| Crystal | Space group | Theory | Result |
|---|---|---|---|
| NaGe3P3 | Pmc21 | DFT-HSE06 | cell volume V (14 atoms) 320.9 Å³; volume per atom 22.92 Å³ |
| orthorhombic Li₂PtAu | Imm2 | DFT-r2SCAN | cell volume V 116.0 Å³; number of formula units Z 2 |
| TiNbNi2 | Pmmn | DFT-r2SCAN | cell volume V (Z = 2) 111.4 Å³ |
| MgHg4Se2Te3 | I-4m2 | MS-B86bl | cell volume V 649.3 Å³; number of atoms in the cell 20 |
| orthorhombic Ti₂Pd₈P | Immm | DFT-r2SCAN | cell volume V 330.0 Å³; number of formula units Z 2 |
| monoclinic Cs₃Sb₇ | P2₁ | r2SCAN+rVV10 | cell volume V (20 atoms) 891.4 Å³; volume per atom 44.57 Å³ |
| cubic Ta₃Sb | Pm3̄n | SevenNet-0 (machine-learned potential) | cell volume V (Z = 2) 149.1 Å³ |
| monoclinic SrZnSi₂O₆ | C2/c | SevenNet-0 (machine-learned potential) | cell volume V (Z = 4) 485.1 Å³; volume per atom 12.13 Å³ |
| Fe3N | P6322 | MACE-MPA-0 (machine-learned potential) | cell volume V 81.86 Å³; number of atoms in the cell 8 |
| rhombohedral CuSn | R3̄m | PET-OMAD-S (machine-learned potential) | cell volume V (hexagonal axes, Z = 3) 109.4 Å³ |
| cubic Ba₂InPO₆ | Fm3̄m | DFT-PBEsol | cell volume V 488.4 Å³; number of formula units Z 4 |
| monoclinic PtTa₂P₃F₃ | Cm | PBE+D3(BJ) | cell volume V 289.1 Å³; number of atoms in the cell 18; volume per atom 16.06 Å³ |
| monoclinic CsV₂Sb₂ | C2/m | r2SCAN+rVV10 | cell volume V 836.4 Å³; number of atoms in the cell 30; volume per atom 27.88 Å³ |
| I-gold monobromide | - | r2SCAN+D3(BJ) | cell volume V (Z = 8) 447.6 Å³ |
| tetragonal In₄N₂AsSb | P4̄m2 | MS-B86bl | cell volume V 183.9 Å³; number of atoms in the cell 8 |
| monoclinic La₂AsTe | C2/m | DFT (LDA) | cell volume V 241.5 Å³; number of atoms in the cell 8 |